Calculated properties

crystal; space group; method; result
CdZn4SeS3Te; C2; PBEsol; "conventional cell volume (40 atoms) 899.5 Å³; volume per atom 22.49 Å³"
BeMgTe4Zn2; P3m1; PBEsol+U; "unit cell volume (8 atoms) 220.7 Å³; volume per atom 27.58 Å³"